Compound, Space group, System, Theory, Lowest optical phonon frequency at Γ (imaginary shown as negative) [cm-1]
MgHgGe2As4, #82, +2.4% uniaxial strain along [001], r2SCAN, 42.94
MoVS4, #10, -, rVV10, 57.12
Ta8Co3C, #89, -, r2SCAN, -201.6
Au2Sb, #225, -, PBEsol, 70.10